Simulation summary

[DFT (r2SCAN)] orthorhombic FeCo₂Si₆ (Cmcm): width of the hyperbolic range of photon energy = 0.00 eV, chroma C* = 3, lightness L* = 65, redness a* = 3, yellowness b* = 0.0, least plasma energy over polarisations = 2.42 eV
[DFT (r2SCAN)] Ti2WSi2 (P4/mbm): width of the hyperbolic range of photon energy = 0.00 eV, chroma C* = 2, lightness L* = 75.6, redness a* = -1, yellowness b* = 1, least plasma energy over polarisations = 2.83 eV
[r2SCAN+rVV10] trigonal PtTe₅ (P3̄m1): width of the hyperbolic range of photon energy = 0.00 eV, chroma C* = 2, lightness L* = 88, redness a* = 1, yellowness b* = -1, least plasma energy over polarisations = 2.24 eV
[DFT (r2SCAN)] monoclinic Ni₃Pt₂B₂ (C2/m): width of the hyperbolic range of photon energy = 0.00 eV, chroma C* = 8, lightness L* = 80, redness a* = 0.00, yellowness b* = 8, least plasma energy over polarisations = 3.85 eV
[DFT (r2SCAN)] cubic Pt₇Cu (Fm3̄m): width of the hyperbolic range of photon energy = 0.00 eV, chroma C* = 4, lightness L* = 90, redness a* = 0.00, yellowness b* = 4, least plasma energy over polarisations = 7.36 eV
[DFT (r2SCAN)] monoclinic Sc₂Hf₃Ge₄ (P2₁/c): width of the hyperbolic range of photon energy = 0.00 eV, chroma C* = 4, lightness L* = 74, redness a* = -1, yellowness b* = 4, least plasma energy over polarisations = 2.05 eV